Computed values

Calculations on Cs2 S2 (Immm) with r2SCAN and r2SCAN+rVV10 yield an ωLO,max of 170 cm^-1.
Calculations on La2 O5 Si1 (C2/c) with DFT-r2SCAN yield an ωLO,max of 1019 cm^-1.
With r2SCAN+U and HSE06, we obtain for Ge2 Mn1 O7 Sr2 (P-42_1m) an ωLO,max of 867 cm^-1.
With r2SCAN+U and HSE06, we obtain for C1 Mn1 O3 (P2/c) an ωLO,max of 1609 cm^-1.